Calculated properties

compound, symmetry, method, result
In2ThSnTe4, No. 10, r²SCAN+rVV10, tin 5s occupation number per atom 1.9; Sn 5s-band center vs. VBM (occupied states) -6.33 eV; tin 5p occupation number per atom 1.9; tellurium 5s occupation number per atom 1.7; Te 5s-band center vs. VBM (occupied states) -11.48 eV; tellurium 5p occupation number per atom 4.3
HoIrSi, No. 62, r2SCAN, "holmium 5d occupation number per atom 2.2; holmium 5d band centre (filled states only, Fermi level at zero) -2.95 eV; iridium 5d occupation number per atom 8.0; iridium 5d band centre (filled states only, Fermi level at zero) -3.25 eV; silicon 3p occupation number per atom 2.9; silicon 3p band centre (filled states only, Fermi level at zero) -3.76 eV"
C10H13ClN2O3S, P21, r²SCAN+rVV10, carbon 2p occupation number per atom 2.8; C 2p-band center vs. VBM (occupied states) -4.44 eV; hydrogen 1s occupation number per atom 0.7; H 1s-band center vs. VBM (occupied states) -5.13 eV; oxygen 2p occupation number per atom 4.8; O 2p-band center vs. VBM (occupied states) -3.09 eV
MgFeScO4, No. 74, r²SCAN+U, iron 3d occupation number per atom 5.7; Fe 3d-band center vs. VBM (occupied states) -5.10 eV; scandium 3d occupation number per atom 1.2; Sc 3d-band center vs. VBM (occupied states) -2.53 eV; oxygen 2p occupation number per atom 5.2; O 2p-band center vs. VBM (occupied states) -1.92 eV
LiAc3B2O8, P-3m1, r2SCAN, actinium 6d occupation number per atom 1.1; Ac 6d-band center vs. VBM (occupied states) -2.47 eV; actinium 5f occupation number per atom 0.4; Ac 5f-band center vs. VBM (occupied states) -2.06 eV; boron 2p occupation number per atom 1.0; B 2p-band center vs. VBM (occupied states) -4.28 eV
ScFeCoP2, No. 119, r2SCAN, "scandium 3d occupation number per atom 2.0; scandium 3d band centre (filled states only, Fermi level at zero) -2.99 eV; iron 3d occupation number per atom 7.1; iron 3d band centre (filled states only, Fermi level at zero) -2.28 eV; cobalt 3d occupation number per atom 8.0; cobalt 3d band centre (filled states only, Fermi level at zero) -2.62 eV"
Sc2NiPt3Ga2, No. 156, r2SCAN, "gallium 4s occupation number per atom 1.3; gallium 4s band centre (filled states only, Fermi level at zero) -7.03 eV; gallium 4p occupation number per atom 2.4; gallium 4p band centre (filled states only, Fermi level at zero) -3.67 eV"
NpMoO4(OH)2, No. 2, r²SCAN+U, neptunium 6d occupation number per atom 1.5; Np 6d-band center vs. VBM (occupied states) -4.04 eV; neptunium 5f occupation number per atom 3.6; Np 5f-band center vs. VBM (occupied states) -1.47 eV; molybdenum 4d occupation number per atom 3.5; Mo 4d-band center vs. VBM (occupied states) -4.06 eV
La5ON4, No. 71, r2SCAN, "nitrogen 2p occupation number per atom 4.0; nitrogen 2p band centre (filled states only, Fermi level at zero) -2.45 eV"
C16H14BaO8, No. 15, r²SCAN+rVV10, barium 5p occupation number per atom 6.0; Ba 5p-band center vs. VBM (occupied states) -10.09 eV; hydrogen 1s occupation number per atom 0.6; H 1s-band center vs. VBM (occupied states) -5.58 eV; carbon 2p occupation number per atom 2.7; C 2p-band center vs. VBM (occupied states) -4.47 eV
BaYS2, R3m, r²SCAN+rVV10, "barium 5p occupation number per atom 6.0; barium 5p band centre (filled states only, Fermi level at zero) -14.46 eV; yttrium 4d occupation number per atom 2.0; sulfur 3p occupation number per atom 5.0; sulfur 3p band centre (filled states only, Fermi level at zero) -4.55 eV"
La5Y3O12, No. 24, r2SCAN, oxygen 2p occupation number per atom 4.8; O 2p-band center vs. VBM (occupied states) -1.33 eV
HfI2Cl2, No. 13, r²SCAN+rVV10, hafnium 5d occupation number per atom 2.6; iodine 5p occupation number per atom 5.2; I 5p-band center vs. VBM (occupied states) -1.14 eV; chlorine 3p occupation number per atom 5.3; Cl 3p-band center vs. VBM (occupied states) -3.57 eV
Sc4Sb3As, No. 65, r2SCAN, "scandium 3d occupation number per atom 1.8; scandium 3d band centre (filled states only, Fermi level at zero) -2.27 eV; antimony 5s occupation number per atom 1.6; antimony 5s band centre (filled states only, Fermi level at zero) -9.36 eV; antimony 5p occupation number per atom 4.0; antimony 5p band centre (filled states only, Fermi level at zero) -2.49 eV"
ZrFeIr4Zn2, No. 123, r2SCAN, "zirconium 4d occupation number per atom 3.2; zirconium 4d band centre (filled states only, Fermi level at zero) -3.33 eV; iron 3d occupation number per atom 6.4; iron 3d band centre (filled states only, Fermi level at zero) -3.81 eV; iridium 5d occupation number per atom 8.2; iridium 5d band centre (filled states only, Fermi level at zero) -2.85 eV"
ScHf2Zr3N6, No. 12, r2SCAN, "scandium 3d occupation number per atom 1.5; scandium 3d band centre (filled states only, Fermi level at zero) -4.33 eV; hafnium 5d occupation number per atom 2.3; hafnium 5d band centre (filled states only, Fermi level at zero) -4.82 eV; zirconium 4d occupation number per atom 2.5; zirconium 4d band centre (filled states only, Fermi level at zero) -4.15 eV"
Ca3AlAs3, No. 62, r2SCAN, aluminum 3p occupation number per atom 2.0; arsenic 4s occupation number per atom 1.7; As 4s-band center vs. VBM (occupied states) -10.12 eV; arsenic 4p occupation number per atom 4.6; As 4p-band center vs. VBM (occupied states) -1.82 eV
Zn3InGa2, No. 12, r2SCAN, "zinc 3d occupation number per atom 10; zinc 3d band centre (filled states only, Fermi level at zero) -7.74 eV; indium 5s occupation number per atom 1.3; indium 5s band centre (filled states only, Fermi level at zero) -4.95 eV; indium 5p occupation number per atom 2.1; indium 5p band centre (filled states only, Fermi level at zero) -4.52 eV"
Li2Pd3B, No. 212, r2SCAN, "palladium 4d occupation number per atom 9.3; palladium 4d band centre (filled states only, Fermi level at zero) -3.13 eV; boron 2p occupation number per atom 2.5; boron 2p band centre (filled states only, Fermi level at zero) -4.07 eV"
Ti3Mn2Pd, P4/mmm, r2SCAN, "titanium 3d occupation number per atom 2.9; titanium 3d band centre (filled states only, Fermi level at zero) -1.94 eV; manganese 3d occupation number per atom 6.0; manganese 3d band centre (filled states only, Fermi level at zero) -1.43 eV; palladium 4d occupation number per atom 9.2; palladium 4d band centre (filled states only, Fermi level at zero) -4.14 eV"
HgAu2Te2, No. 12, r²SCAN+rVV10, tellurium 5p occupation number per atom 4.4; Te 5p-band center vs. VBM (occupied states) -2.99 eV
HfSbSe4, C2/m, r²SCAN+rVV10, "hafnium 5d occupation number per atom 2.6; antimony 5s occupation number per atom 1.7; antimony 5s band centre (filled states only, Fermi level at zero) -9.16 eV; antimony 5p occupation number per atom 2.5; selenium 4p occupation number per atom 4.5; selenium 4p band centre (filled states only, Fermi level at zero) -2.56 eV"
Co5Ir, No. 59, r2SCAN, "cobalt 3d occupation number per atom 7.7; cobalt 3d band centre (filled states only, Fermi level at zero) -2.96 eV; iridium 5d occupation number per atom 8.1; iridium 5d band centre (filled states only, Fermi level at zero) -3.65 eV"
La2AgTe4, No. 11, r²SCAN+rVV10, "silver 4d occupation number per atom 9.8; silver 4d band centre (filled states only, Fermi level at zero) -5.32 eV; lanthanum 5d occupation number per atom 1.9; lanthanum 4f occupation number per atom 0.2; lanthanum 4f band centre (filled states only, Fermi level at zero) -2.12 eV; tellurium 5s occupation number per atom 1.7"